Simulation summary

- Zr2Nb2C3(001) (C2/m), top layer Nb, then C: r2SCAN outer atoms move out from slab middle (Nb) -0.12 Å
- Y6Rh5Ga (Immm): r2SCAN (remark: metallic, and in good metals electrons carry most of the heat) bulk over shear modulus 2.87, longitudinal sound speed 4.54 km/s, transverse sound speed 2.21 km/s, mean sound speed 2.49 km/s, Debye temperature 271 K, minimum lattice thermal conductivity 0.67 W/(m K)